First-principles data

Compound	Space group	Theory	Result
monoclinic MoO₅W	C2/c, monoclinic	r²SCAN	unit cell volume (28 atoms) 338.1 Å³
cubic Ga₁₂V	Im-3, cubic	PBEsol	unit cell volume 428.4 Å³; number of formula units Z 2; volume per atom 16.48 Å³
monoclinic Cd₂Ge₃O₈	C2/m, monoclinic	MACE-MPA-0 (machine-learned potential)	volume of the conventional unit cell 310.5 Å³; number of formula units Z 2; volume per atom 11.94 Å³
trigonal Pt₃SSe₅	P31m, trigonal	rev-vdW-DF2	unit-cell volume (Z = 1) 182.0 Å³